Computed values

When Ag₂CdSiTeS₃ (space group Cm) is calculated with r²SCAN+SOC (remark: The undoped crystal's own electrons and holes change the coefficient by 10 μV/K or more up to 10¹⁸ per cm³ at 900 K, and the second set's often at heavier doping and lower temperature too. Those values hang on the gap, and on giving electrons and holes the same relaxation time. r2SCAN usually makes a gap too narrow. HSE06 gives these bands a gap of 1.49 eV), the intrinsic conductivity normalised by the relaxation time τ at 600 K is 0.00052 ×10¹⁸ per Ω m s and the intrinsic conductivity normalised by the relaxation time τ at 900 K is 0.021 ×10¹⁸ per Ω m s.

When In₂Ga₃As₃S₃ (space group Pmm2) is calculated with r²SCAN+SOC, the intrinsic a-axis conductivity normalised by the relaxation time τ at 900 K is 0.0034 ×10¹⁸ per Ω m s, the undoped electrical conductivity over relaxation time along the b axis at 900 K is 0.0021 ×10¹⁸ per Ω m s and the undoped electrical conductivity over relaxation time along the c axis at 900 K is 0.0022 ×10¹⁸ per Ω m s.

When CuScW₂O₈ (space group P1̄) is calculated with r²SCAN+SOC (remark: The undoped crystal's own electrons and holes change the coefficient by 10 μV/K or more up to 10¹⁹ per cm³ at 900 K, and the second set's often at heavier doping and lower temperature too. Those values, of which some even have their sign reversed, hang on the gap, and on giving electrons and holes the same relaxation time. r2SCAN usually makes a gap too narrow. HSE06 gives these bands a gap of 2.08 eV), the ratio of electrical conductivity to relaxation time along the highest-conductivity axis at 600 K without doping is 0.00044 ×10¹⁸ per Ω m s, the ratio of electrical conductivity to relaxation time along the highest-conductivity axis at 900 K without doping is 0.022 ×10¹⁸ per Ω m s, the undoped conductivity-to-relaxation-time ratio in the second most conductive principal direction at 600 K is 0.00024 ×10¹⁸ per Ω m s, the undoped conductivity-to-relaxation-time ratio in the second most conductive principal direction at 900 K is 0.012 ×10¹⁸ per Ω m s, the undoped electrical conductivity over relaxation time along the third principal axis at 600 K is 0.00018 ×10¹⁸ per Ω m s and the undoped electrical conductivity over relaxation time along the third principal axis at 900 K is 0.011 ×10¹⁸ per Ω m s.

When γ′-gallium(II) selenide is calculated with r²SCAN+SOC, the intrinsic conductivity normalised by the relaxation time τ at 900 K is 0.0017 ×10¹⁸ per Ω m s.

When Y₂ScIn₃Se₆ (space group C2/m) is calculated with r²SCAN+SOC (remark: The undoped crystal's own electrons and holes change the coefficient by 10 μV/K or more up to 10¹⁸ per cm³ at 900 K, and the second set's often at heavier doping and lower temperature too. Those values hang on the gap, and on giving electrons and holes the same relaxation time. r2SCAN usually makes a gap too narrow. HSE06 gives these bands a gap of 0.95 eV), the ratio of electrical conductivity to relaxation time along the highest-conductivity axis at 600 K without doping is 0.025 ×10¹⁸ per Ω m s, the ratio of electrical conductivity to relaxation time along the highest-conductivity axis at 900 K without doping is 0.36 ×10¹⁸ per Ω m s, the undoped conductivity-to-relaxation-time ratio in the second most conductive principal direction at 600 K is 0.013 ×10¹⁸ per Ω m s, the undoped conductivity-to-relaxation-time ratio in the second most conductive principal direction at 900 K is 0.18 ×10¹⁸ per Ω m s, the undoped electrical conductivity over relaxation time along the third principal axis at 600 K is 0.012 ×10¹⁸ per Ω m s and the undoped electrical conductivity over relaxation time along the third principal axis at 900 K is 0.18 ×10¹⁸ per Ω m s.

When MgGaAlTe₄ (space group I4̄) is calculated with r²SCAN+SOC, the intrinsic a-axis conductivity normalised by the relaxation time τ at 900 K is 0.00046 ×10¹⁸ per Ω m s and the undoped electrical conductivity over relaxation time along the c axis at 900 K is 0.00053 ×10¹⁸ per Ω m s.

When BaSbSe₂F (space group P1̄) is calculated with HSE06+SOC, the ratio of electrical conductivity to relaxation time along the highest-conductivity axis at 900 K without doping is 0.00052 ×10¹⁸ per Ω m s and the undoped conductivity-to-relaxation-time ratio in the second most conductive principal direction at 900 K is 0.00021 ×10¹⁸ per Ω m s.

We ran r²SCAN+SOC on HfP2 (space group Pnma) (remark: The undoped crystal's own electrons and holes change the coefficient by 10 μV/K or more up to 10²¹ per cm³ at 300 K, up to 10²¹ at 600 K and up to 10²¹ at 900 K, and the second set's often at heavier doping and lower temperature too. Those values, of which some even have their sign reversed, hang on the overlap, and on giving electrons and holes the same relaxation time. r2SCAN can close a real gap. HSE06 gives these bands no gap) and found that its undoped electrical conductivity over relaxation time along the c axis at 300 K is 40 ×10¹⁸ per Ω m s, its undoped electrical conductivity over relaxation time along the c axis at 600 K is 42 ×10¹⁸ per Ω m s and its undoped electrical conductivity over relaxation time along the c axis at 900 K is 45 ×10¹⁸ per Ω m s.

When BaSe₃ (barium triselenide) (space group P4̄2₁m) is calculated with r²SCAN+SOC (remark: The undoped crystal's own electrons and holes change the coefficient by 10 μV/K or more up to 10¹⁸ per cm³ at 900 K, and the second set's often at heavier doping and lower temperature too. Those values hang on the gap, and on giving electrons and holes the same relaxation time. r2SCAN usually makes a gap too narrow. HSE06 gives these bands a gap of 1.85 eV), the intrinsic conductivity normalised by the relaxation time τ at 900 K is 0.0038 ×10¹⁸ per Ω m s.

We ran HSE06+SOC on ZrOTe (space group P4/nmm) and found that its intrinsic a-axis conductivity normalised by the relaxation time τ at 600 K is 0.00057 ×10¹⁸ per Ω m s, its intrinsic a-axis conductivity normalised by the relaxation time τ at 900 K is 0.033 ×10¹⁸ per Ω m s, its undoped electrical conductivity over relaxation time along the c axis at 600 K is 0.00016 ×10¹⁸ per Ω m s and its undoped electrical conductivity over relaxation time along the c axis at 900 K is 0.0091 ×10¹⁸ per Ω m s.

When La₃TiP₅ (space group P6₃/mcm) is calculated with r²SCAN+SOC (remark: The undoped crystal's own electrons and holes change the coefficient by 10 μV/K or more up to 10²¹ per cm³ at 300 K, up to 10²¹ at 600 K and up to 10²¹ at 900 K, and the second set's often at heavier doping and lower temperature too. Those values hang on the overlap, and on giving electrons and holes the same relaxation time. r2SCAN can close a real gap. HSE06 gives these bands no gap), the intrinsic conductivity normalised by the relaxation time τ at 300 K is 230 ×10¹⁸ per Ω m s, the intrinsic conductivity normalised by the relaxation time τ at 600 K is 220 ×10¹⁸ per Ω m s and the intrinsic conductivity normalised by the relaxation time τ at 900 K is 220 ×10¹⁸ per Ω m s.

We ran r²SCAN+SOC on K2Cd2O3 (space group P21/c) (remark: The undoped crystal's own electrons and holes change the coefficient by 10 μV/K or more up to 10¹⁸ per cm³ at 900 K, and the second set's often at heavier doping and lower temperature too. Those values hang on the gap, and on giving electrons and holes the same relaxation time. r2SCAN usually makes a gap too narrow. HSE06 gives these bands a gap of 1.93 eV) and found that its intrinsic conductivity normalised by the relaxation time τ at 600 K is 0.00020 ×10¹⁸ per Ω m s and its intrinsic conductivity normalised by the relaxation time τ at 900 K is 0.014 ×10¹⁸ per Ω m s.